Calculated properties

Q: What does HSEsol give for RbFeMo<sub>2</sub>O<sub>8</sub> (rubidium iron molybdate) (space group P-3) (remark: not the ground state)?
A: The net moment per formula unit is 5.00 μB.

Q: What does r²SCAN give for CaCO<sub>3</sub> (calcium carbonate) (space group P321)?
A: The magnetic moment per formula unit is 0.00 μB.

Q: What does r²SCAN give for SrCaRhH<sub>5</sub> (space group Imm2)?
A: The magnetic moment is 0.00 μB/formula unit.

Task: estimate the PBE0 result for LuCdF<sub>5</sub> (space group P2<sub>1</sub>/c).
Answer: net moment per formula unit 0.00 μB

Task: estimate the r2SCAN+rVV10 result for Au<sub>3</sub>TaSe<sub>4</sub> (space group P-43m).
Answer: total spin moment per formula unit 0.00 μB

Q: What does r²SCAN give for V<sub>2</sub>Te<sub>2</sub>O<sub>9</sub> (space group Fdd2)?
A: The magnetic moment per formula unit is 0.00 μB.

Task: estimate the LDA result for LaYRu<sub>6</sub>Sn<sub>4</sub> (space group P6/mmm) (remark: doubtful).
Answer: magnetic moment per formula unit 0.00 μB

Q: What does r²SCAN give for CsRu<sub>2</sub>O<sub>6</sub> (space group Fd-3m)?
A: The magnetic moment per formula unit is 0.00 μB.

Task: estimate the r2SCAN+U+rVV10 result for AgMnBrCl<sub>6</sub> (space group C2).
Answer: magnetic moment 0.00 μB/formula unit

Q: What does r²SCAN give for HfZrCoSi2 (space group I-4m2) (remark: another spin order may be lower)?
A: The magnetic moment is 1.54 μB/formula unit.

Task: estimate the r²SCAN result for Zr<sub>6</sub>Mn<sub>2</sub>Pt (space group Immm).
Answer: total spin moment 2.38 μB/formula unit

Q: What does GGA-PBEsol give for RhCo<sub>3</sub> (space group P-6m2)?
A: The net magnetic moment is 5.52 μB/formula unit.

Task: estimate the r²SCAN result for VCo<sub>3</sub> (space group I4/mmm) (remark: doubtful; another spin order may be lower).
Answer: total spin moment per formula unit 3.21 μB

Q: What does GGA-PBE give for La2NiHfO6 (space group P4/mmm)?
A: The magnetic moment is 0.00 μB/formula unit.

Q: What does mBEEF give for Au<sub>5</sub>Ni<sub>4</sub> (space group C2/m) (remark: doubtful; another spin order may be lower)?
A: The magnetic moment per formula unit is 2.40 μB.

Q: What does r²SCAN give for TcSiP (space group Cm)?
A: The total moment μ<sub>tot</sub> is 0.00 μB per formula unit.

Q: What does r²SCAN give for MgBe<sub>2</sub>H<sub>6</sub> (space group P1)?
A: The total spin moment is 0.00 μB per formula unit.

Task: estimate the rVV10 result for CrGa<sub>2</sub>Se<sub>4</sub> (space group P-3m1).
Answer: net magnetic moment 3.59 μB/formula unit

Q: What does r²SCAN give for Ba3ZrRu2O9 (space group P63/mmc)?
A: The magnetic moment per formula unit is 2.01 μB.

Task: estimate the GGA-PBEsol result for Co21Zn2C6 (space group Fm-3m) (remark: the magnetic order is undecided).
Answer: total magnetic moment 15.71 μB/formula unit

Task: estimate the r²SCAN result for GaMo<sub>3</sub>N<sub>5</sub> (space group Cm) (remark: the magnetic order is undecided).
Answer: net moment 0.03 μB/formula unit

Q: What does r²SCAN give for Gd2ZnTe4 (space group Fd-3m) (remark: the magnetic order is undecided)?
A: The net magnetic moment is 0.00 μB per formula unit.

Q: What does rev-vdW-DF2 give for AuTi<sub>3</sub>Cl<sub>5</sub> (space group Cm)?
A: The total moment μ<sub>tot</sub> is 0.00 μB per formula unit.

Q: What does GGA-PBEsol give for LiBiSe<sub>2</sub> (space group R-3m)?
A: The magnetic moment is 0.00 μB per formula unit.

Task: estimate the HSE result for TiFe<sub>2</sub>Cd (space group P4/mmm) (remark: doubtful; another spin order may be lower).
Answer: net moment per formula unit 3.70 μB

Q: What does r2SCAN+rVV10 give for NaSb2Te2 (space group Immm)?
A: The total magnetic moment per formula unit is 0.00 μB.

Task: estimate the GGA-PBEsol result for SrCa<sub>2</sub>CuSi<sub>2</sub>O<sub>8</sub> (space group P-3m1) (remark: another spin order may be lower).
Answer: magnetic moment 1.00 μB/formula unit

Q: What does r²SCAN give for CsGeH<sub>3</sub> (space group P2<sub>1</sub>/m)?
A: The total moment μ<sub>tot</sub> is 0.00 μB per formula unit.

Task: estimate the HSE result for SrCe<sub>3</sub>Hg<sub>4</sub> (space group Im-3m) (remark: another spin order may be lower).
Answer: total spin moment 3.63 μB/formula unit

Task: estimate the r²SCAN result for ReMn<sub>2</sub>AlC (space group P4/mmm).
Answer: net moment per formula unit 0.00 μB

Q: What does r2SCAN+rVV10 give for B<sub>6</sub>C<sub>12</sub>N<sub>7</sub> (space group R-3c)?
A: The magnetic moment is 0.00 μB per formula unit.

Task: estimate the HSE result for Zr<sub>3</sub>GeO<sub>8</sub> (space group I-42m).
Answer: net magnetic moment 0.00 μB per formula unit